Calculated properties

Crystal & Space group & Theory & Result \\
\hline
LaNaSe2 & No. 166 & r2SCAN+rVV10 & rms displacement along one axis at 0 K (Na) 0.076 Å; rms displacement along one axis at 0 K (La) 0.038 Å; rms displacement along one axis at 0 K (Se) 0.045 Å \\
O6SrTeZr & No. 149 & DFT (r2SCAN) & rms displacement along one axis at 0 K (Sr) 0.042 Å; rms displacement along one axis at 0 K (Zr) 0.036 Å; rms displacement along one axis at 0 K (Te) 0.031 Å; rms displacement along one axis at 0 K (O) 0.057 Å \\
S2Se2VW & No. 187 & r2SCAN+rVV10 & rms displacement along one axis at 0 K (V) 0.040 Å; rms displacement along one axis at 0 K (W) 0.027 Å; rms displacement along one axis at 0 K (Se) 0.039 Å; rms displacement along one axis at 0 K (S) 0.044 Å \\
YHfSbO6 & P-31c & DFT (r2SCAN) & rms displacement along one axis at 0 K (Y) 0.036 Å; rms displacement along one axis at 0 K (Hf) 0.029 Å; rms displacement along one axis at 0 K (Sb) 0.029 Å; rms displacement along one axis at 0 K (O) 0.054 Å \\